Simulation summary

Calculations on Ga3AlP2Sb2 [No. 35] with DFT (r2SCAN) yield a unit cell volume (16 atoms) of 390.3 Å³.
With SevenNet-l3i5 (machine-learned potential), we obtain for SrAlF6 [Fm-3m] a unit-cell volume of 603.9 Å³ and a number of atoms in the cell of 32.
Calculations on HfZr3NbC3N2 [No. 44] with DFT (PBEsol) yield a volume of the conventional unit cell (Z = 2) of 238.8 Å³ and a volume per atom of 11.94 Å³.
Calculations on NiGe [Pm-3m] with CHGNet 0.3.0 (machine-learned potential) (remark: doubtful: it relaxed to a cell whose proportions differ from the given one's by over 8%) yield a unit-cell volume (Z = 1) of 26.50 Å³.
With DFT (r2SCAN), we obtain for Ag3Cd2AsO6 [No. 12] a unit cell volume (Z = 2) of 337.7 Å³.
With r2SCAN+U, we obtain for Li2SnO3 [No. 15] a cell volume of 232.8 Å³ and a number of atoms in the cell of 24.
Calculations on AlN [Fm-3m] with DFT (PBEsol) yield a volume of the unit cell of 66.20 Å³ and a number of formula units Z of 4.
With DFT (PBEsol), we obtain for AuAlSnSe4 [I-4] a conventional cell volume (14 atoms) of 358.8 Å³.